Simulation summary

[r2SCAN+U+rVV10] CaCu₃O₄ [P4/mmm]: cell volume V (Z = 1) = 94.56 Å³